DFT results

r2SCAN+rVV10 run on P41212 Ti5Si4(001) on P-6m2 MoP(10-10) finished: ideal work of separation (W_sep) = 3.20 J m⁻², minimum interfacial distance = 2.23 Å, Φ(film) − Φ(substrate) = -0.99 eV